Q: What does r²SCAN give for carbon diffusing interstitially in bcc W?
A: The migration barrier for 3D diffusion is 1.65 eV.

Task: estimate the RPA+ on r²SCAN's orbitals result for gallium diffusing interstitially in ordered zincblende SiGe (q=+1) (remark: r2SCAN's gap at that k-point is only 0.47 eV in one structure, and the RPA is unsure at small gaps).
Answer: activation energy for 3D migration 1.37 eV

Q: What does RPA+ on r²SCAN's orbitals give for argon diffusing interstitially in anatase TiO2 (q=0) (remark: this method missed its lab check)?
A: The activation energy for 3D migration is 0.59 eV.

Task: estimate the HSE06 on a learned potential's paths result for sulfur diffusing interstitially in BiScS3 [R3c, No. 161] (path: the easiest).
Answer: activation barrier for hopping 0.48 eV

Task: estimate the CCSD(T) embedded in RPA+ result for magnesium diffusing interstitially in wurtzite ZnO (q=+2) (remark: this method missed its lab check).
Answer: Em in the (0 0 1) plane 1.00 eV

Q: What does HSE06 give for P migration by the interstitial mechanism in ZnS (zinc-blende, charge -1) (remark: this method missed its lab check)?
A: The activation energy for 3D migration is 0.82 eV.

Q: What does r²SCAN give for cobalt diffusing interstitially in rhombohedral YOF (q=+1, unpaired electrons: 2) (remark: In r2SCAN the search met a form with two or more host atoms on other elements' sites, 1.6 eV under the path's top)?
A: The Em in the (0 0 1) plane is 2.12 eV and the upper-bound migration barrier for 3D percolation is 2.92 eV.

Q: What does r²SCAN give for copper diffusing interstitially in fluorite-type CaF2 (q=+2, unpaired electrons: 1) (remark: this method missed its lab check)?
A: The activation energy for 3D migration is 2.04 eV.

Task: estimate the HSE06 result for lithium diffusing interstitially in ordered ferroelectric HfZrO4 (q=+1) (remark: this method missed its lab check).
Answer: barrier height for migration in the [1 0 0] direction 1.18 eV

Q: What does RPA+ on r²SCAN's orbitals give for Cu migration by the interstitial mechanism in SiC (4H, charge +1) (remark: this method missed its lab check)?
A: The activation energy for 3D migration is 1.67 eV.

Q: What does r²SCAN give for argon diffusing interstitially in rhombohedral LaAlO3 (q=0)?
A: The migration barrier for 3D diffusion is 0.98 eV.

Task: estimate the HSE06 result for lithium diffusing interstitially in hexagonal BN (q=+1).
Answer: Em in the (0 0 1) plane 0.48 eV

Task: estimate the HSE06 on a learned potential's paths result for oxygen vacancy diffusion in La3YO6 [R-3, No. 148] (ion charge: -2, path: the easiest).
Answer: activation barrier for hopping 0.77 eV

Task: estimate the r²SCAN result for C migration by the vacancy mechanism in ZrN [Fm-3m] (rock-salt, on N's site, paired with a vacancy of N).
Answer: migration barrier for 3D diffusion 4.72 eV and peak energy of the highest guest-atom jump 4.72 eV

Task: estimate the RPA+ on HSE06's orbitals result for cobalt diffusing interstitially in zincblende AlAs (q=+1, unpaired electrons: 2).
Answer: activation energy for 3D migration 0.79 eV

Task: estimate the r²SCAN result for manganese diffusing interstitially in β-Ga2O3 (q=+3, unpaired electrons: 4) (remark: this method missed its lab check).
Answer: barrier height for migration in the [0 1 0] direction 0.60 eV